DFT results

formula & symmetry & case & theory & remark & result \\
\hline
glassy Ga$_{0.6}$Sn$_{0.4}$O$_x$ & - & - & r²SCAN+rVV10 & a learned potential made the glass; this method failed its lab check; its conductivities tend to be low & Allen-Feldman thermal conductivity at 300 K 0.851 W/(m K); thermal diffusivity at 300 K 0.334 mm²/s \\
RaRuTeO$_6$ & P312 & - & DFT (r2SCAN) & - & field gradient Vzz (Te) 4.98 ×10²¹ V/m²; field gradient's asymmetry (Te) 0.00; field gradient Vzz (O) 8.97 ×10²¹ V/m²; field gradient's asymmetry (O) 0.84; quadrupole coupling size (O) 5.55 MHz; highest NQR line (O) 1.51 MHz \\
Li$_2$SnF$_6$ (lithium hexafluorostannate) & P$\bar{3}$1m & - & DFT (PBEsol) & - & theoretical smallest direct gap 5.214 eV \\
Ni$_5$Al$_3$ & Cmmm & - & DFT (r2SCAN) & - & plasma frequency 4.05 eV; rms Fermi velocity 3.90 ×10⁵ m/s; resistivity times mean free path 12.7 ×10⁻¹⁶ Ω m²; lowest plasma frequency 3.35 eV; highest plasma frequency 4.50 eV; resistivity times mean free path along best axis 10.7 ×10⁻¹⁶ Ω m² \\
zircon erbium orthovanadate & - & - & hybrid DFT (HSE06) & 4f levels left out & theoretical least direct gap 4.48 eV \\
crystalline Ti3NbN4 on amorphous HfSiO4 & - & - & DFT (r2SCAN) & a learned potential made the glass; this method failed its lab check & effective work function 4.050 eV \\
Be$_2$PbSiP$_4$ & I$\bar{4}$ & on the lattice of Be2GeSiP4 & DFT (LDA) & - & density of states within about 0.2 eV of the Fermi level 0.022 states/eV per atom \\
Ti$_2$InC & P6$_3$/mmc & (10$\bar{1}$0) face, terminated by In (out of Ti$_2$In) over 2 Ti (out of Ti$_2$In) and 2 C & DFT (r2SCAN) & - & surface energy 1.87 J/m2 \\
BaIrGa$_3$ & Pm$\bar{3}$m & Ir-193 Moessbauer spectrometry & DFT (r2SCAN) & - & isomer shift against Ir metal (Ir) 0.05 mm/s; quadrupole splitting (Ir) 0.00 mm/s \\
NbZnAl$_4$ & R3c & - & a learned potential, on a structure that the potential relaxed and DFT didn't & - & volume by a learned potential, on a structure that it relaxed and DFT didn't 16.15 Å³ per atom; formation energy by a learned potential, on a structure that it relaxed and DFT didn't -0.140 eV per atom; energy above rivals by a learned potential, on a structure that it relaxed and DFT didn't 163 meV per atom \\
Pd3SnTe & Pmc21 & - & DFT (r2SCAN) & - & electrons per atom (filled shells, Te 5s) 1.8; band centre from the Fermi level (filled shells, Te 5s) -12.09 eV; electrons per atom (filled shells, Te 5p) 4.1; band centre from the Fermi level (filled shells, Te 5p) -4.03 eV \\
SrSb2O4 & C2/m & holes & r²SCAN + spin-orbit coupling & - & Seebeck coefficient at 900 K (doping 1e+18 per cm³) 756 μV/K; Seebeck coefficient at 900 K (doping 1e+19 per cm³) 558 μV/K; Seebeck coefficient at 900 K (doping 1e+20 per cm³) 362 μV/K; Seebeck coefficient at 900 K (doping 1e+21 per cm³) 180 μV/K \\
V$_5$MoFe$_4$ & P4/mmm & - & DFT (r2SCAN) & doubtful & theoretical band gap 0.00 eV \\
CsGd(SO$_4$)$_2$ (cesium gadolinium sulfate) & R32 & - & DFT (r2SCAN) & - & energy above hull 12 meV/atom; cohesive energy 5.00 eV/atom; density 3.90 g/cm³ \\
scheelite-type CaMoO4 & I41/a & N on O's site, in the growth that favours it most & r²SCAN with HSE06 band edges & further charges may be stable & formation energy with Fermi level in mid gap 2.52 eV \\
ordered In$_{0.25}$Al$_{0.75}$As & P$\bar{4}$3m & Si$_{\mathrm{Al}}$ center & r²SCAN with HSE06 band edges & further charges may be stable & zero phonon line (hole capture at charge -1) 1.96 eV; relaxation energy (hole capture at charge -1) 1.16 eV; mean phonon energy (hole capture at charge -1) 18 meV; lower bound on the Huang Rhys factor (hole capture at charge -1) 63.7; classical barrier to nonradiative capture (hole capture at charge -1) 0.14 eV; emission peak if radiative (hole capture at charge -1) 0.80 eV \\
double perovskite strontium yttrium tantalate & - & n-type conduction & HSE06 + spin-orbit coupling & - & highest power factor over relaxation time (300 K) 16 ×10¹⁰ W/(m K² s); highest power factor over relaxation time (600 K) 43 ×10¹⁰ W/(m K² s); highest power factor over relaxation time (900 K) 67 ×10¹⁰ W/(m K² s) \\
BaLaFeO$_4$ & I4mm & V$_{\mathrm{La}}$ (q = 0) center, 35-atom cell & hybrid DFT (HSE06) & - & net spin moment of the cell 22 μB; largest spin moment on one atom 3.840 μB \\
Li$_4$P$_2$S$_6$ (lithium hexathiohypodiphosphate) & P$\bar{3}$m1 & F$_{\mathrm{S}}$ center, site 6i at 0.44 0.56 0.75, in the growth that favours it most & r²SCAN with HSE06 band edges & further charges may be stable & formation energy with Fermi level at valence band top (charge +1) -0.10 eV; formation energy with Fermi level at valence band top (charge -1) 3.11 eV \\
ordered ZnGe$_{0.5}$Si$_{0.5}$P$_2$ & I$\bar{4}$ & - & DFT (r2SCAN) & - & mean static permittivity 11.7; mean polar phonon 48 meV; mean phonon 33 meV \\
Ge$_3$S$_2$Te & P$\bar{3}$m1 & - & MN12-SX & - & theoretical band gap 1.22 eV \\
TiMo$_5$Sb$_2$ & P$\bar{4}$m2 & - & DFT (r2SCAN) & - & density of states within about 0.2 eV of the Fermi level 0.533 states/eV per atom \\
Ta$_6$IrPd & I4/mmm & - & rVV10 & - & density of states within about 0.2 eV of the Fermi level 0.910 states/eV per atom \\
C14H16F5N3O & P-1 & - & r²SCAN+rVV10 & - & energy above hull 389 meV/atom; cohesive energy 4.61 eV/atom; density 1.54 g/cm³ \\